Simulation summary

When MoTa2S2Se4 (P3m1, trigonal) is calculated with rev-vdW-DF2, the formation energy from the elements is -0.8 eV atom⁻¹.